| crystal | symmetry | functional | result |
|---|---|---|---|
| S1 Ti3 | R-3c | HSE12s+SOC | unit cell volume (hexagonal axes) 399.4 Å³; number of atoms in the cell 24; volume per atom 16.64 Å³ |
| LaCo2B2 | I4/mmm | revTPSS | unit cell volume (Z = 2) 128.7 Å³; volume per atom 12.87 Å³ |